Within DFT (r2SCAN), tetragonal ordered CaAg2In0.5Ga1.5 (P-4m2) is found to have a volume of the conventional unit cell of 213.6 Å³ and a number of atoms in the cell of 10.

Within MACE-MPA-0 (machine-learned potential), monoclinic La6CO5 (C2/m) is found to have a unit cell volume (24 atoms) of 415.3 Å³ and a volume per atom of 17.31 Å³.

Within DFT (LDA), tetragonal Cd5OS4 (I-4m2) is found to have a unit cell volume of 441.2 Å³ and a number of formula units Z of 2.

Within SevenNet-0 (machine-learned potential), orthorhombic Li3CuF6 (Pna21) is found to have a cell volume V of 415.7 Å³, a number of atoms in the cell of 40 and a volume per atom of 10.39 Å³.

tetragonal Sn2Cu (I4/mcm) was studied in hybrid DFT (HSE06), where its cell volume V equals 252.5 Å³ and its number of formula units Z equals 4.

rhombohedral Rb2Yb2Pt7 (R-3m) was studied in DFT (r2SCAN), where its unit cell volume (hexagonal axes, 33 atoms) equals 747.8 Å³.

Hf2TiMnAl3 (P6mm) was studied in DFT-PBEsol, where its unit-cell volume equals 114.3 Å³ and its number of atoms in the cell equals 7.

Within DFT-PBE, tetragonal BaCu2O2 (I41/amd) is found to have a unit cell volume of 339.4 Å³ and a number of formula units Z of 4.